First-principles data

When MgFe2PdO6 (space group R3, No. 146) is calculated with r2SCAN+U, the rms displacement at 298 K (O, c) is 0.073 Å and the rms displacement at 298 K (O, perpendicular to c) is 0.068 Å.